Computed values

GeSSeSn (Pmmn, No. 59) (pressure: 0.5 GPa) was studied in BEEF-vdW (remark: doubtful: it relaxed to a cell whose proportions differ from the given one's by over 8%), where its cell volume per atom equals 25.7 Å³ per atom.